DFT results

According to r2SCAN, K2CsI2Br (Immm, No. 71) has a mean electron mass of 0.37 electron masses. According to optPBE-vdW, Ca2GeSiN4 (I-4, No. 82) has a mean electron mass of 0.36 electron masses. According to vdW-DF-cx, C32H22Br2O2 (P-1) (at 2 GPa) (remark: doubtful) has a mean electron mass of 4.42 electron masses. According to r2SCAN+rVV10, C10H8Er2N4O14S (C2/c, No. 15) has a mean electron mass of 8.70 electron masses. At the r2SCAN+rVV10 level, Rb(NH3)2Cl (Ibam) shows a mean electron mass of 0.43 electron masses. At the r2SCAN level, In2NpSbO8 (Cmmm, No. 65) shows a mean electron mass of 2.20 electron masses. According to r2SCAN, K3PuV2O8 (P-3m1, No. 164) has a mean electron mass of 1.80 electron masses. At the r2SCAN+rVV10 level, C6H10Cl6O2 (P21/c) shows a mean electron mass of 5.50 electron masses. According to r2SCAN+rVV10, C28H32N6 (P-1, No. 2) has a mean electron mass of 7.80 electron masses. According to SCAN, Mg2PbS3 (P-3m1) has a mean electron mass of 0.42 electron masses. According to HSE12s, Na2TlPSe4 (I-42m, No. 121) has a mean electron mass of 1.78 electron masses. At the r2SCAN+rVV10 level, SbS2 (P21) shows a mean electron mass of 0.45 electron masses. According to r2SCAN+rVV10, KLiPuBr5 (C2/c, No. 15) has a mean electron mass of 21.00 electron masses. At the r2SCAN+rVV10 level, C8H7KS2 (P2_1/c, No. 14) shows a mean electron mass of 5.30 electron masses. At the r2SCAN+U level, TlFeIrO6 (P312, No. 149) shows a mean electron mass of 1.80 electron masses. At the r2SCAN+rVV10 level, PbSn2Br6 (R-3m, No. 166) shows a mean electron mass of 0.50 electron masses. According to SCAN, KAlS2 (C2/c, No. 15) has a mean electron mass of 0.35 electron masses. According to r2SCAN+rVV10, Tl2TbBiSe4 (P2/m) has a mean electron mass of 0.24 electron masses. At the r2SCAN+rVV10 level, NaPbYCl6 (P-31c, No. 163) shows a mean electron mass of 1.30 electron masses. According to r2SCAN+U, Ba3CrHf2O9 (C2/m, No. 12) has a mean electron mass of 1.30 electron masses. At the r2SCAN level, MgCd7O8 (P3m1, No. 156) shows a mean electron mass of 0.14 electron masses. At the r2SCAN level, K3PaU2O9 (P-3m1, No. 164) shows a mean electron mass of 6.00 electron masses. According to r2SCAN+rVV10, C7H7CeN2O8 (P-1, No. 2) has a mean electron mass of 7.20 electron masses. According to BEEF-vdW, Mg6S5Se (C2/m) (remark: doubtful) has a mean electron mass of 0.34 electron masses.